[r²SCAN+U] Co7O2(AsO6)(AsO4) [Imma]: Cv(50 K) = 46 J/(mol K), Cv(100 K) = 155 J/(mol K), Cv(200 K) = 315 J/(mol K), Cv(298 K) = 399 J/(mol K), Cv(600 K) = 485 J/(mol K), Cv(1000 K) = 508 J/(mol K)
[r²SCAN+rVV10] melt-quenched amorphous Al34Y6O60 (remark: a learned potential made the glass): vibrational entropy at 300 K = 1.72 k_B per atom, ZPE = 86.7 meV atom⁻¹
[r²SCAN+rVV10] AsPo3Si [R-3]: E above hull = 131 meV atom⁻¹, energy of cohesion = 2.97 eV per atom, N(EF) = 0.001 per eV per atom, unrenormalized Sommerfeld coefficient γ0 = 0.005 mJ/(mol K²), density = 7.65 g cm⁻³, DFT+SOC formation energy = 0.124 eV per atom
[r²SCAN] CuLi4Pu3Se8 [C2/m]: E above hull = 49 meV atom⁻¹, energy of cohesion = 3.94 eV per atom, N(EF) = 0.47 per eV per atom, unrenormalized Sommerfeld coefficient γ0 = 17.6 mJ/(mol K²), density = 6.57 g cm⁻³, DFT+SOC formation energy = -1.430 eV per atom